At the r2SCAN level, Hf2N2Se (P-3m1) shows a distance to the next valence band of 0.00 eV.
At the r2SCAN+rVV10 level, Fr5NpO6 (C2/m) shows a distance to the next valence band of 0.02 eV.
According to r2SCAN+rVV10, bromine (Cmce) has a distance to the next valence band of 0.00 eV.
At the r2SCAN+rVV10 level, Na3Br2Cl (Immm) shows a distance to the next valence band of 0.06 eV.
According to r2SCAN, Ba2SeO5 (I4mm) has a distance to the next valence band of 0.67 eV.
At the r2SCAN level, NaNiPS4 (I4/mcm) shows a distance to the next valence band of 0.22 eV.
According to r2SCAN+rVV10, PbY2I2 (P-3m1) has a distance to the next valence band of 0.00 eV.
According to r2SCAN, Nd2SnS5 (Pbam) has a distance to the next valence band of 0.15 eV.
At the r2SCAN+rVV10 level, Rb3SF (P4/mbm) shows a distance to the next valence band of 0.00 eV.
At the r2SCAN level, lithium hydrogen selenite (P2_12_12_1) shows a distance to the next valence band of 0.00 eV.
At the r2SCAN+rVV10 level, C24H16N2 (P-1) shows a distance to the next valence band of 0.40 eV.
At the r2SCAN+rVV10 level, Rb2Mg3GeAs4 (C222) shows a distance to the next valence band of 0.16 eV.
At the r2SCAN level, monoclinic Sm2SiO4Te shows a distance to the next valence band of 0.20 eV.
According to r2SCAN, high-temperature monoclinic bismuth phosphate has a distance to the next valence band of 0.00 eV.
According to r2SCAN, CsYBeF6 (P2_1/m) has a distance to the next valence band of 0.00 eV.
According to r2SCAN, SrCuN (Pnma) has a distance to the next valence band of 0.04 eV.